[DFT-PBEsol] Nb2TaK3O9 in #8: cell volume = 383.2 Å³, number of formula units Z = 2
[DFT-PBEsol] LaMg2Bi2 in P-3m1: cell volume (Z = 1) = 150.7 Å³, volume per atom = 30.14 Å³
[DFT (r2SCAN)] Hf2BaCaO6 in #38: cell volume (20 atoms) = 278.0 Å³, volume per atom = 13.90 Å³
[DFT-PBE] RhPr2Ge2 in #12: cell volume (20 atoms) = 462.8 Å³, volume per atom = 23.14 Å³
[DFT-PBEsol] CuAu-ordered GaInP2 in #115: cell volume = 90.34 Å³, number of formula units Z = 1
[DFT-PBE] MoTa2TiSi8 in #25: cell volume = 176.7 Å³, number of atoms in the cell = 12
[DFT-PBEsol] Li8Si in I4/mmm: cell volume = 308.5 Å³, number of atoms in the cell = 18
[DFT-PBEsol] Ga2CuPt2MnTi2 in #115: cell volume = 110.4 Å³, number of atoms in the cell = 8
[DFT (r2SCAN)] NaAuPb in Imm2: cell volume = 307.0 Å³, number of formula units Z = 4
[DFT (r2SCAN)] ZrB8 in #12: cell volume (Z = 16) = 1191 Å³
[PBEsol+D3(BJ)] MgZn2S2Se in P3m1: cell volume = 124.6 Å³, number of atoms in the cell = 6, volume per atom = 20.77 Å³
[PET-OMat-S (machine-learned potential)] MoZrC in #157: cell volume = 130.1 Å³, number of formula units Z = 3, volume per atom = 14.46 Å³
[DFT-PBE] Ca4SnPbO8 in P2/m: cell volume = 194.6 Å³, number of formula units Z = 1, volume per atom = 13.90 Å³
[HSE12s] InNb3 in #123: cell volume (4 atoms) = 74.72 Å³
[DFT (r2SCAN)] Fe2CuGe in P-3m1: cell volume = 887.0 Å³, number of atoms in the cell = 72, volume per atom = 12.32 Å³
[hybrid DFT (HSE06)] Be2CuScTe4 in Ama2: cell volume (32 atoms) = 847.5 Å³